DFT results

compound, space group, method, result
Dy2SeS2, P-3m1, r2SCAN meta-GGA, cell volume V (Z = 1) 122.0 Å³
Ca12YFe3Al4Zr8Si4O48, C2, r2SCAN+U, cell volume V (Z = 2) 2002 Å³
MnV2Te4, C2/m, r2SCAN meta-GGA, cell volume V 353.2 Å³; number of formula units Z 2
Nb2V2Si4As3P, I4mm, r2SCAN+SOC, cell volume V (24 atoms) 359.7 Å³
ordered CdSe0.5Te0.5, Pmn21, r2SCAN meta-GGA, cell volume V 255.5 Å³; number of atoms in the cell 8
δ-Mn2GeO4, -, r2SCAN+U, cell volume V (Z = 2) 144.5 Å³
Ca4ScTe5, I4/mmm, r2SCAN+rVV10, cell volume V 606.6 Å³; number of formula units Z 2; volume per atom 30.33 Å³
HfAu2, I4/mmm, B3LYP, cell volume V 115.4 Å³; number of atoms in the cell 6
MoTaTe4, P-6m2, rev-vdW-DF2, cell volume V 156.4 Å³; number of atoms in the cell 6
SrCaPd2Ga2, P-3m1, HSE06 hybrid DFT, cell volume V (6 atoms) 137.5 Å³
Hf3Ti4N7, R-3m, SCAN, cell volume V (hexagonal axes) 432.6 Å³; number of formula units Z 3
CsGdCoO3, Cmcm, r2SCAN+U, cell volume V (Z = 4) 446.2 Å³; volume per atom 18.59 Å³
HfZrSi4, F222, PET-OMat-S (machine-learned potential), cell volume V 396.4 Å³; number of formula units Z 4
Zr2SnS4Te2, Cm, rVV10, cell volume V 497.4 Å³; number of atoms in the cell 18
Ag2Cu2Al5In3, Fmm2, DFT (PBEsol), cell volume V 903.3 Å³; number of formula units Z 4
Mg2SSe, R-3m, DFT (PBEsol), cell volume V (hexagonal axes) 225.4 Å³; number of formula units Z 3; volume per atom 18.78 Å³